Simulation summary

With r²SCAN+rVV10, we obtain for PtBa3S2 in Immm a Bader volume averaged over Ba sites of 27.2 Å^3, a Bader volume averaged over Pt sites of 39.7 Å^3 and a Bader volume averaged over S sites of 36.5 Å^3. With r2SCAN, we obtain for V5ZrP3 in P2_1/m a Bader volume averaged over Zr sites of 13.7 Å^3, a Bader volume averaged over V sites of 10.7 Å^3 and a Bader volume averaged over P sites of 18.4 Å^3. With r²SCAN+rVV10, we obtain for Re2PCl13 in P2_1/m a Bader volume averaged over Re sites of 12.8 Å^3, a Bader volume averaged over P sites of 5.9 Å^3 and a Bader volume averaged over Cl sites of 28.8 Å^3. Calculations on Pd9ScLa2 in P4/mmm with r2SCAN yield a Bader volume averaged over La sites of 18.0 Å^3, a Bader volume averaged over Sc sites of 10.1 Å^3 and a Bader volume averaged over Pd sites of 18.3 Å^3. Calculations on Ga9Mn2Y3 in Immm with r2SCAN yield a Bader volume averaged over Y sites of 16.0 Å^3, a Bader volume averaged over Mn sites of 14.8 Å^3 and a Bader volume averaged over Ga sites of 19.4 Å^3. With r2SCAN, we obtain for sodium magnesium phosphate (NaMgPO4) in Pnma a Bader volume averaged over Na sites of 7.9 Å^3, a Bader volume averaged over Mg sites of 5.0 Å^3, a Bader volume averaged over P sites of 2.8 Å^3 and a Bader volume averaged over O sites of 15.5 Å^3. With r2SCAN, we obtain for Tl3HSe2O8 in Cm a Bader volume averaged over Tl sites of 28.4 Å^3, a Bader volume averaged over H sites of 1.3 Å^3, a Bader volume averaged over Se sites of 8.5 Å^3 and a Bader volume averaged over O sites of 16.5 Å^3. With r2SCAN, we obtain for InAu4Y in Cmmm a Bader volume averaged over Y sites of 13.8 Å^3, a Bader volume averaged over Au sites of 22.0 Å^3 and a Bader volume averaged over In sites of 16.9 Å^3. With r2SCAN, we obtain for Ba3Ni7B2 in R-3m a Bader volume averaged over Ba sites of 21.9 Å^3, a Bader volume averaged over Ni sites of 14.9 Å^3 and a Bader volume averaged over B sites of 8.6 Å^3. Calculations on Ga4Zn3IrSr2 in P-4m2 with r2SCAN yield a Bader volume averaged over Sr sites of 18.6 Å^3, a Bader volume averaged over Ir sites of 26.0 Å^3, a Bader volume averaged over Zn sites of 18.4 Å^3 and a Bader volume averaged over Ga sites of 19.9 Å^3. With r2SCAN, we obtain for magnesium sulfide (MgS) in R3m a Bader volume averaged over Mg sites of 6.3 Å^3 and a Bader volume averaged over S sites of 39.0 Å^3. With r2SCAN, we obtain for AlCrVC in P-6m2 a Bader volume averaged over V sites of 10.2 Å^3, a Bader volume averaged over Cr sites of 11.1 Å^3, a Bader volume averaged over Al sites of 15.2 Å^3 and a Bader volume averaged over C sites of 9.9 Å^3. With r2SCAN, we obtain for NiHoSi2 in Cmcm a Bader volume averaged over Ho sites of 15.3 Å^3, a Bader volume averaged over Ni sites of 14.7 Å^3 and a Bader volume averaged over Si sites of 16.8 Å^3. Calculations on Mg4Ca3 in I4/mmm with r2SCAN yield a Bader volume averaged over Ca sites of 20.4 Å^3 and a Bader volume averaged over Mg sites of 37.6 Å^3. With r²SCAN+U, we obtain for La3MoO7 in Pmn21 a Bader volume averaged over La sites of 18.4 Å^3, a Bader volume averaged over Mo sites of 9.4 Å^3 and a Bader volume averaged over O sites of 14.2 Å^3. With r2SCAN, we obtain for AgCaSr4 in C2/c a Bader volume averaged over Sr sites of 36.4 Å^3, a Bader volume averaged over Ca sites of 80.1 Å^3 and a Bader volume averaged over Ag sites of 51.1 Å^3.